SnCN2 [P63/mmc, No. 194] was studied in HSE06 hybrid DFT (remark: doubtful), where its calculated minimum vertical band gap equals 2.221 eV.
GaSF [P3m1, No. 156] (at 2 GPa) was studied in QSGW, where its calculated minimum vertical band gap equals 6.215 eV.
Within GW (G0W0 from PBE), CaC2 [I4/mmm] (at 2 GPa) is found to have a calculated minimum vertical band gap of 4.029 eV.
Within r2SCAN meta-GGA, Ga2BeTe4 [I-4, No. 82] (-1% biaxial strain in the (001) plane) is found to have a calculated minimum vertical band gap of 1.526 eV.
Within HSE12, rhombohedral MoLu6O12 [R-3, No. 148] is found to have a calculated minimum vertical band gap of 4.144 eV.
BaSI [Immm] was studied in sX-LDA, where its calculated minimum vertical band gap equals 2.807 eV.
RhYH6 [R-3m, No. 166] (-2% uniaxial strain along [0001]) was studied in HSE06 hybrid DFT, where its calculated minimum vertical band gap equals 3.048 eV, its strain energy per atom equals 1.333 meV/atom and its σ_uniaxial (tensile > 0) equals -2.390 GPa.
Within DSH, AlPSSe3 [P1, No. 1] is found to have a calculated minimum vertical band gap of 3.185 eV.
Within HSE06+D3, Bi2Sb4SeTe8 [P3m1, No. 156] (+4.5% shear strain between [1-100] and [11-20]) is found to have a calculated minimum vertical band gap of 0.403 eV, a strain energy per atom of 5.121 meV/atom and a tangential stress of 1.185 GPa.
Within HSE06+D3(BJ), C8H32N4O16P4 [I-4] (at 1 GPa) is found to have a calculated minimum vertical band gap of 7.577 eV.
RhRbSe2 [R-3m, No. 166] was studied in evGW0@r2SCAN, where its calculated minimum vertical band gap equals 1.765 eV.
The (100) surface of NaLaTiO4 [P4/nmm] (3.7 Å film) was studied in HSE12s, where its calculated minimum vertical band gap equals 5.430 eV.
Within SCAN0, GeSi5 [I-4m2, No. 119] is found to have a calculated minimum vertical band gap of 1.950 eV.
Al3BP4 [Amm2, No. 38] was studied in r2SCAN+D3(BJ), where its calculated minimum vertical band gap equals 1.284 eV.
Within HSE06 hybrid DFT, GaGeO3 [P-31m, No. 162] (-3.6% uniaxial strain along [11-20], other dimensions held) is found to have a calculated minimum vertical band gap of 4.531 eV.
C10H6O6 [C2/c, No. 15] (at 1.5 GPa) was studied in HSE06+D3(BJ), where its calculated minimum vertical band gap equals 3.157 eV.
Cd4MgS2Te3 [R3m, No. 160] was studied in DSH, where its calculated minimum vertical band gap equals 1.320 eV.
Mg8S5Se2Te [P3m1, No. 156] was studied in HSE06 hybrid DFT, where its calculated minimum vertical band gap equals 2.039 eV.
LiHgSeI [R3m] was studied in GW (G0W0 from PBE), where its calculated minimum vertical band gap equals 0.657 eV.
Within MS0, GeS2 [I-42d, No. 122] (+2% biaxial strain in the (100) plane) is found to have a calculated minimum vertical band gap of 3.333 eV.
Within rVV10, P4Se3 [Pnma, No. 62] is found to have a calculated minimum vertical band gap of 1.323 eV.
TaNa2CsSe4 [I-42m, No. 121] was studied in AM05, where its calculated minimum vertical band gap equals 2.049 eV.
Al4CO4 [Cmc21, No. 36] (+1% uniaxial strain along [100]) was studied in v2-sregTM, where its calculated minimum vertical band gap equals 3.963 eV.
Within HSE06+D3, Al2GaTe3 [C2/m, No. 12] is found to have a calculated minimum vertical band gap of 2.179 eV.